Q: What does PBE+U give for Eu1 Hg2 P4 (Fddd, No. 70)?
A: The unit-cell volume (Z = 8) is 1328 Å³ and the volume per atom is 23.71 Å³.

Task: estimate the HSE06+D3 result for (OF2)(CF4) (Cmm2).
Answer: unit cell volume (Z = 2) 268.6 Å³

Q: What does PBEsol give for double perovskite La2MgZrO6?
A: The unit cell volume is 261.8 Å³ and the number of atoms in the cell is 20.

Task: estimate the r2SCAN result for BaCaB4C4 (P2/c).
Answer: unit cell volume (20 atoms) 244.4 Å³

Q: What does HSE12+SOC give for As1 Hg2 P1 Sr2 (P-6m2, No. 187)?
A: The unit cell volume (6 atoms) is 158.8 Å³.

Q: What does SevenNet-0 (machine-learned potential) give for C40 chromium disilicide?
A: The unit cell volume is 107.0 Å³ and the number of atoms in the cell is 9.

Task: estimate the r2SCAN result for WMo2 (P-3m1).
Answer: conventional cell volume 47.39 Å³, number of atoms in the cell 3 and volume per atom 15.80 Å³

Task: estimate the MACE-MPA-0 (machine-learned potential) result for Ru1 Ti5 (Cmmm, No. 65).
Answer: cell volume V (Z = 2) 193.4 Å³